Zr2AlSe (Cmcm) was studied in DFT (r2SCAN), where its electron occupation of the 4d subshell per zirconium atom equals 3.1, its band center ε_4d − E_F of occupied Zr states equals -2.13 eV, its electron occupation of the 3p subshell per aluminum atom equals 2.3, its band center ε_3p − E_F of occupied Al states equals -2.46 eV, its electron occupation of the 4p subshell per selenium atom equals 4.5 and its band center ε_4p − E_F of occupied Se states equals -4.92 eV.
Al₂InSr₆ (Immm) was studied in DFT (r2SCAN), where its volume equals 40 Å3/atom.
Within DFT (LDA), Hf4Se7Te (P3m1) is found to have an electronic density of states near the Fermi level (within about 0.4 eV) of 0.186 states/eV per atom.
ZnPd₈V₂ (C2/m) was studied in DFT (r2SCAN), where its mean Bader basin volume V_Bader of V equals 10.1 Å³, its mean Bader basin volume V_Bader of Pd equals 16.1 Å³ and its mean Bader basin volume V_Bader of Zn equals 11.6 Å³.
rutile FeF₂ (P4₂/mnm) was studied in r²SCAN+D4, where its local spin moment on Fe equals 3.39 μ_B. In the lab, FeF2 (P42/mnm) shows an ordered moment of 4 μB (for Fe, 23 K).
CB electrons in layered Ti₃Li₂O₇ was studied in HSE06 with spin–orbit coupling, where its peak thermoelectric power factor per relaxation time at room temperature equals 9.7 ×10¹⁰ W/(m K² s), its peak thermoelectric power factor per relaxation time at 600 K equals 17 ×10¹⁰ W/(m K² s) and its peak thermoelectric power factor per relaxation time at 900 K equals 21 ×10¹⁰ W/(m K² s).
Ca3AgAu3 (Imm2) was studied in DFT (r2SCAN), where its N(E_F) including spin-orbit coupling equals 0.44 per eV per atom.
GaVCu₂O₄ (P6̄m2) was studied in BEEF-vdW, where its computed band gap E_g equals 0.0 eV.
Within DFT (r2SCAN), Y₄BSeS₂ (I4̄m2) (remark: metallic, and in good metals electrons carry most of the heat) is found to have a Pugh's ratio B/G of 1.42, a speed of longitudinal sound waves of 5.89 km/s, a shear sound velocity of 3.55 km/s, a v_m of 3.93 km/s, a Debye temperature (Θ_D) of 420 K and a κ_min of 0.93 W/m·K.
ordered Mg₀.₂Cd₀.₂Zn₀.₆S (R3m) (-1% [11̄00] uniaxial strain) was studied in MACE-MPA-0 (machine-learned potential), where its ΔE vs. the undeformed cell equals 0.462 meV per atom and its uniaxial stress σ (positive in tension) equals -0.665 GPa.
Within r²SCAN+rVV10, C13H16ClN3O2S (P-1) is found to have a computed band gap E_g of 3.3 eV.
Within DFT (r2SCAN), the neutral zinc vacancy in AlZn₂CuS₄ (I4̄2m) (Zn-rich growth conditions) is found to have a formation energy without structural relaxation of 3.42 eV.
Within r²SCAN+rVV10 and r²SCAN, Al₂Ba₃As₄ (Pnma) is found to have a ν of the strongest IR band of 254 cm⁻¹, an integrated intensity of the strongest infrared absorption band of 458 km/mol, a summed IR intensity ΣI_IR of 3085 km/mol and a highest polar LO phonon frequency of 373 cm⁻¹.
PdRb₂H₂ (I4/mmm) was studied in DFT (r2SCAN), where its computed minimum direct energy gap equals 1.514 eV.
Within HSE06 with spin–orbit coupling, free holes in Ca₅SrSe₆ (C2/m) is found to have a thermoelectric power (TEP) at 600 K with doping of 1e+18 per cubic centimetre of 575 μV/K, a thermoelectric power (TEP) at 600 K with doping of 1e+19 per cubic centimetre of 378 μV/K, a thermoelectric power (TEP) at 600 K with doping of 1e+20 per cubic centimetre of 191 μV/K and a thermoelectric power (TEP) at 600 K with doping of 1e+21 per cubic centimetre of 66 μV/K.
Within TPSS, K2Sn2O5 (C2/m) (remark: doubtful) is found to have a m_h* (harmonic average over directions) of 4.919 mₑ.
Zr₂Hf₂O (P3̄m1) was studied in DFT-PBEsol, where its wavenumber of the lowest-lying optical phonon at the Brillouin zone centre (negative if imaginary) equals 25.68 cm⁻¹.
Mo₂FeCsO₈ (P3̄) was studied in r²SCAN+U, where its vibrational Helmholtz free energy at 50 K equals 66 meV per atom, its vibrational Helmholtz free energy at 100 K equals 63 meV per atom, its vibrational Helmholtz free energy at 200 K equals 49 meV per atom, its vibrational Helmholtz free energy at 298 K equals 27 meV per atom, its vibrational Helmholtz free energy at 600 K equals -76 meV per atom and its vibrational Helmholtz free energy at 1000 K equals -267 meV per atom.
hexagonal GaYO₃ (P6₃cm) was studied in DFT (r2SCAN), where its average phonon frequency of the Y atoms equals 204 cm⁻¹, its average phonon frequency of the Ga atoms equals 227 cm⁻¹ and its average phonon frequency of the O atoms equals 437 cm⁻¹.
Within DFT (r2SCAN), Ga₈C (C2) is found to have a volume of 18 Å3/atom.
Within DFT (r2SCAN), InScY₃ (Cmcm) is found to have a net spin moment of 0.0 Bohr magnetons per atom.
Within r²SCAN+rVV10, Sr2MgRh (R3m) is found to have an electron occupation of the 4d subshell per rhodium atom of 9.1 and a band center ε_4d − E_F of occupied Rh states of -1.75 eV.
Ni₂Pt₂CoMn (P2/m) was studied in DFT (LDA) (remark: doubtful: it includes the strain energy of another functional's geometry), where its E_form equals 0.0 eV/atom.
BiAgNa₂ (Cmcm) was studied in r²SCAN+rVV10, where its electric field gradient (EFG) V_zz at bismuth nuclei equals 23.9 ×10²¹ V/m², its electric field gradient asymmetry η at the bismuth nucleus equals 0.94, its Bi quadrupolar coupling constant C_Q (absolute value) equals 243 MHz and its highest zero-field quadrupole resonance frequency of the Bi nuclei equals 37.5 MHz.